First-principles data

Within r²SCAN+rVV10, C$_{18}$H$_{15}$CrNO$_3$ (P$\bar{1}$, No. 2) is found to have a density of states effective mass for electrons of 6.2 m_e, an effective density of states in the conduction band at 300 K of 3.9e+20 per cm³, an energy separation to the next conduction band of 0.03 eV, a density of states effective mass of holes of 16 m_e, a valence band effective density of states N$_v$ at 300 K of 1.7e+21 per cm³ and a valence-band separation E$_{v1}$ − E$_{v2}$ of 0.00 eV.